MgO6Sc2V in P1, no. 1 by r2SCAN+U and HSE06 → maximum longitudinal piezoelectric coefficient e33* 1.80 C/m2, largest longitudinal piezoelectric charge coefficient 7.6 pC/N, maximum shear piezoelectric charge constant 9.5 pC/N, magnitude of the hydrostatic piezoelectric strain constant 7.5 pC/N, max. longitudinal piezo voltage constant g 36.5 mV m/N, max. coupling kt² 6.5 %
Cl2HLa in R3m, no. 160 by r2SCAN+rVV10 → mean La Bader volume 19.7 Å3, mean H Bader volume 8.3 Å3, mean Cl Bader volume 30.9 Å3
AlCu11La in C2/m, no. 12 by r²SCAN → g(EF) 0.33 per eV per atom
body-centered cubic sodium, (111)-plane biaxial strain: -1.5% by PBEsol → in-plane ρ0 × λ (⊥ c) 13.78 10⁻¹⁶ Ω m², ρ0λ along c 13.81 10⁻¹⁶ Ω m², mean biaxial stress (tension positive) -0.224 GPa
SrAs2O4 in C2 by r²SCAN (remark: signs depend on the cell's orientation) → nonlinear optical coefficient d22 1.04 pm/V, nonlinear optical coefficient d16 -0.38 pm/V, nonlinear optical coefficient d14 -0.07 pm/V, nonlinear optical coefficient d23 -0.06 pm/V
IrSn2Ti6 in P-62m, no. 189 by r²SCAN (remark: With all its spins parallel, the crystal lies 34 meV per spin above this order in r2SCAN, which is far less than in the model. So its spins don't follow the model, and none of these values can be relied on) → TCW -469 K
AsGa3O7 in R3m, no. 160 by r2SCAN's bands fitted to HSE06's (with spin-orbit coupling) → HSE06 band gap of the underlying bands, including spin–orbit coupling 4.64 eV
MgPd2Sb in P4/mmm, no. 123 by r²SCAN → mean atoms-in-molecules (AIM) charge on Mg 1.62 e, mean atoms-in-molecules (AIM) charge on Pd -0.80 e, mean atoms-in-molecules (AIM) charge on Sb -0.03 e
Tl2C2O4 in P21/c by r²SCAN → Fröhlich coupling constant α for electrons 6.11, hole polaron coupling constant (Froehlich alpha) 6.07, average longitudinal optical (LO) phonon energy 25 meV
alpha-Al2O3 in R-3c, C on Al's site next to Zr on Al's site by HSE06 (remark: C_Al–Zr_Al(-4) has rearranged away from the named sites; the host may rearrange around C_Al–Zr_Al(-4); the host may rearrange around C_Al(-3)) → association energy (positive if bound) for n-type limit, EF = Ec 4.13 eV
Ag3Ba6Ni in P21/c, no. 14 by r²SCAN → ρλ along the worst axis 58.8 ×10⁻¹⁶ Ω m²
Bi2FeHf3Zr3 in P-62m, no. 189 by r²SCAN → magnitude of the Fe spin magnetic moment with spin-orbit coupling 1.91 μB
AuBaGa2Si in Imm2, no. 44 by r²SCAN → real dielectric function ε1(633 nm) 2.5, imaginary part of the relative permittivity at 633 nm 24
InIrRhTa in I-4m2, no. 119 by MACE-MPA-0 (machine-learned potential) → lowest zone-center optical phonon frequency (negative if imaginary) 86.15 cm⁻¹
Ag3Ca2Pd in Cm, no. 8 by r²SCAN → spectral width of the indefinite-permittivity range 0.00 eV, absorptive part ε2 of the interband dielectric function averaged from 800 to 2500 nm 24
Y2Te3 in Immm by HSE06+D3 → net magnetization 0.00 μB per atom
La3Ni2Pt7 in R-3m, no. 166 by r²SCAN → La 5d PDOS at EF (states/eV/La atom) 0.54, La 4f PDOS at EF (states/eV/La atom) 0.070, Ni 3d PDOS at EF (states/eV/Ni atom) 0.55, Pt 5d PDOS at EF (states/eV/Pt atom) 0.27
In2MgTi in P4/mmm, no. 123 by r²SCAN → g(EF) 0.22 per eV per atom
Te0.5Sb0.27Ge0.17Se0.06 glass by r2SCAN+rVV10 (remark: a learned potential made the glass; this method failed its lab check; its conductivities tend to be low) → thermal conductivity at 600 K from Allen-Feldman theory 0.147 W/(m·K)
FH2K3 in Immm, no. 71, 3 GPa by r2SCAN+D3(BJ) → lowest zone-center optical phonon frequency (negative if imaginary) 109.7 cm⁻¹, average electronic part of the relative permittivity 2.430, static refractive index n(0) averaged over directions 1.559
La2Hf2O7 (110) [Fd-3m]/CuGaS2 (110) [I-42d] stack by r2SCAN+rVV10 → work of separation 0.793 J m⁻², closest atomic contact across the interface 1.85 Å, interfacial dipole shift -1.34 eV
AsGe2La6Se3 in C2/m, no. 12 by r2SCAN+rVV10 → Drude plasma energy ħΩ_p 2.67 eV, vF,rms 5.94 ×10⁵ m/s, product of resistivity and mean free path 41.8 ×10⁻¹⁶ Ω m², minimum plasma energy ħω_p 2.39 eV, maximum plasma frequency 2.85 eV, figure of merit ρλ along the optimal transport axis 37.0 ×10⁻¹⁶ Ω m²
HfNbPd in P4/nmm, no. 129 by LDA → density of states within about 0.4 eV of the Fermi energy 0.770 states/eV per atom
InGaP2 (100) [P-4m2] [zincblende (110)]/Ga2AsP (112) [P-4m2] [zincblende (110)] junction, fit 4 by r2SCAN+rVV10 with HSE06 band edges (remark: not checked against measurements) → hole barrier from the film into the substrate -0.18 eV, electron barrier from the substrate into the film -0.16 eV